| compound | symmetry | functional | remark | result |
|---|---|---|---|---|
| manganese gallium nitride (Mn3GaN) | Pm-3m | BEEF-vdW | doubtful: the cells may be in different spin or electronic states, so their differences needn't come from the stated change | cell volume V (Z = 1) 54.20 Å³ |
| Sr3P2S8 | P-3 | r2SCAN+rVV10 | - | cell volume V (Z = 1) 305.5 Å³ |
| gallium orthotantalate (GaTaO4) | I-4m2 | PBEsol | - | cell volume V (Z = 2) 146.2 Å³ |
| Ca5Ge3F | I4/mcm | r²SCAN | - | cell volume V (Z = 4) 865.1 Å³ |
| HP3-silicon(IV) sulfide | - | revTPSS | - | cell volume V 267.5 Å³; number of atoms in the cell 12; volume per atom 22.30 Å³ |
| KLiTa2O6 | Fm-3m | optPBE-vdW | - | cell volume V (40 atoms) 512.3 Å³; volume per atom 12.81 Å³ |
| silver aluminium diselenide (AgAlSe2) | P42/m | PET-OMAD-S (machine-learned potential) | - | cell volume V (Z = 2) 223.5 Å³ |
| RbSnInCl6 | P312 | HSE06 | - | cell volume V (9 atoms) 312.2 Å³ |
| Ga2SiO5 | Cmc21 | r²SCAN | - | cell volume V (Z = 4) 431.4 Å³; volume per atom 13.48 Å³ |
| CeCo2Si2 | I4/mmm | PBEsol | - | cell volume V (Z = 2) 146.5 Å³ |
| Hf3TiPt6 | Amm2 | r²SCAN | - | cell volume V (20 atoms) 342.1 Å³ |
| InWOF2 | P4/mmm | r2SCAN+U | - | cell volume V (Z = 1) 75.05 Å³ |
| Sc5Hf6N12 | C2/m | r²SCAN | - | cell volume V 549.7 Å³; number of formula units Z 2 |
| gamma′-TiNi3 | - | vdW-DF2 | - | cell volume V 50.18 Å³; number of atoms in the cell 4 |
| rubidium hexafluorohafnate(IV) (Rb2HfF6) | P-3m1 | r²SCAN | - | cell volume V 154.1 Å³; number of formula units Z 1 |
| Hf2GaGe | P21/m | r²SCAN | - | cell volume V (8 atoms) 145.6 Å³ |
| InAs2Te | P4/mmm | r2SCAN+rVV10 | - | cell volume V (4 atoms) 97.76 Å³ |
| delta-TiCu | P4/mmm | LDA | - | cell volume V (2 atoms) 26.27 Å³ |
| CdMgSSe | Pmm2 | PBEsol+D3(BJ) | - | cell volume V (4 atoms) 97.97 Å³ |
| W2S3Te | Pm | r2SCAN+D3(BJ) | - | cell volume V 120.3 Å³; number of formula units Z 1 |
| Li2Ge2TaNbO10 | P21/m | SevenNet-l3i5 (machine-learned potential) | - | cell volume V 407.3 Å³; number of atoms in the cell 32 |
| YWN3 | P21/m | MS0 | - | cell volume V (10 atoms) 156.8 Å³ |
| RaHBr | P4/nmm | r²SCAN | - | cell volume V 167.1 Å³; number of atoms in the cell 6 |
| Cs3Rb3Se2S4 | P-62m | r2SCAN+rVV10 | - | cell volume V (12 atoms) 454.9 Å³ |
| MgIrRuNiC | Pmmm | MACE-MPA-0 (machine-learned potential) | - | cell volume V (5 atoms) 62.36 Å³ |
| InAl2P3 | Imm2 | PET-MAD-S 1.6 (machine-learned potential) | - | cell volume V (Z = 2) 265.2 Å³; volume per atom 22.10 Å³ |
| MoOCl | P21/m | r2SCAN+rVV10 | - | cell volume V 97.80 Å³; number of atoms in the cell 6 |
| Ba2AuIn3 | Cm | PBEsol | - | cell volume V (Z = 2) 355.6 Å³; volume per atom 29.63 Å³ |
| CsSiO6I | P312 | mBEEF | - | cell volume V 144.2 Å³; number of formula units Z 1; volume per atom 16.02 Å³ |
| 2H-YCuO2 | P63/mmc | LDA | - | cell volume V 116.5 Å³; number of formula units Z 2 |
| elemental phosphorus (P) | R-3m | optB86b-vdW | - | cell volume V (hexagonal axes, 27 atoms) 432.8 Å³ |
| MgAsP | Pna21 | PBEsol | - | cell volume V 299.6 Å³; number of atoms in the cell 12 |